{"formula": "Heusler GaMnCo2", "xc": "HSE12", "remark": "doubtful", "volume of the conventional unit cell [Å³]": 221.3, "number of formula units Z": 4}
{"formula": "Pd2Ir2S5", "sg": "P1", "xc": "r²SCAN+rVV10", "unit cell volume (Z = 8) [Å³]": 1214}
{"formula": "tetragonal CoRu4Zr5", "sg": "P4/mmm", "xc": "r²SCAN", "cell volume V [Å³]": 170.3, "number of formula units Z": 1}
{"formula": "KSc(C2O4)2·4H2O", "sg": "I41/a", "xc": "r²SCAN", "unit cell volume [Å³]": 1066, "number of formula units Z": 4}
{"formula": "monoclinic La2O2(CO3) (lanthanum oxycarbonate)", "sg": "C2/c", "xc": "r²SCAN", "volume of the conventional unit cell [Å³]": 1381, "number of atoms in the cell": 96}
{"formula": "orthorhombic H5NCl2", "sg": "Imm2", "xc": "r²SCAN+D3(BJ)", "cell volume (16 atoms) [Å³]": 218.2, "volume per atom [Å³]": 13.64}
{"formula": "tetragonal Co2ZrEr", "sg": "P4/mmm", "xc": "MACE-MPA-0 (machine-learned potential)", "volume of the unit cell (Z = 1) [Å³]": 68.73}
{"formula": "Y12TlSn3", "sg": "P4/mmm", "xc": "PBEsol", "volume of the conventional unit cell (16 atoms) [Å³]": 431.1}